Calculated properties

Q: What does DFT (r2SCAN) give for YSc2PtGa3Ge2 (Amm2, orthorhombic)?
A: The unit cell volume is 329.0 Å³, the number of atoms in the cell is 18 and the volume per atom is 18.28 Å³.

Task: estimate the DFT (r2SCAN) result for RbScS2 (R-3m, rhombohedral).
Answer: unit cell volume (hexagonal axes, 12 atoms) 292.2 Å³ and volume per atom 24.35 Å³

Q: What does MACE-MPA-0 (machine-learned potential) give for Ti3Cu4Si2 (P-62m, hexagonal)?
A: The unit cell volume (Z = 1) is 125.0 Å³ and the volume per atom is 13.89 Å³.

Q: What does PET-OMAD-S (machine-learned potential) give for Ga2AlBi3 (P-3m1, trigonal)?
A: The unit cell volume is 151.6 Å³ and the number of formula units Z is 1.

Task: estimate the Stillinger-Weber (force field) result for CdZn4S2Te3 (Cm).
Answer: unit cell volume 515.7 Å³ and number of formula units Z 2

Task: estimate the PBE+U result for KMnB3O6 (P-1, triclinic).
Answer: unit cell volume 301.6 Å³, number of atoms in the cell 22 and volume per atom 13.71 Å³

Task: estimate the DFT (PBEsol) result for Na2Hf3Cl8 (R-3m, rhombohedral).
Answer: unit cell volume (hexagonal axes) 828.5 Å³ and number of atoms in the cell 39

Q: What does DFT (PBEsol) give for Pt2CuZn (P4/mmm)?
A: The unit cell volume (4 atoms) is 54.40 Å³ and the volume per atom is 13.60 Å³.

Q: What does MACE-MPA-0 (machine-learned potential) give for AlIn2N2P (P3m1, trigonal)?
A: The unit cell volume is 100.8 Å³ and the number of atoms in the cell is 6.

Task: estimate the DFT (PBE) result for Na2ZnGe2S6 (Cc) (remark: it relaxed far from the starting structure).
Answer: unit cell volume 1080 Å³, number of formula units Z 4 and volume per atom 24.55 Å³

Q: What does OFR2 give for Fe7Pt (P4/mmm)?
A: The unit cell volume is 95.35 Å³ and the number of formula units Z is 1.

Q: What does DFT (PBEsol) give for Nb3W3PtAl (R3, rhombohedral)?
A: The unit cell volume (hexagonal axes, 24 atoms) is 386.2 Å³ and the volume per atom is 16.09 Å³.

Task: estimate the PET-MAD-S 1.6 (machine-learned potential) result for NbZrC (P3m1).
Answer: unit cell volume (3 atoms) 46.67 Å³

Q: What does rigid-ion Morse (force field) give for CaZn3O4 (Amm2)?
A: The unit cell volume (Z = 2) is 212.0 Å³.

Task: estimate the r2SCAN+U result for SrFe2O6 (P-31m, trigonal).
Answer: unit cell volume 111.7 Å³ and number of formula units Z 1

Task: estimate the hybrid DFT (HSE06) result for In7PAs4Sb2 (R3m, rhombohedral).
Answer: unit cell volume (hexagonal axes, 42 atoms) 1255 Å³